Simulation summary

monoclinic F1 Li1 O4 S1 Zn1 in No. 15 | SevenNet-l3i5 (machine-learned potential) | wavenumber of the lowest-lying optical phonon at the Brillouin zone centre (negative if imaginary) -128.6 1/cm